Computed values

compound	space group	case	theory	remark	E_exf (HSE06+TS) [meV/Å^2]
1T-VSe2	-	scheme: MBD-FI, parts: layers	HSE06+TS (on r²SCAN+rVV10's structures)	-	31.14
Li3Zr2Ir4Te12	P2/m	scheme: MBD-FI, parts: layers	HSE06+TS (on r²SCAN+D4's structures)	unreliable with an alkali metal	42.8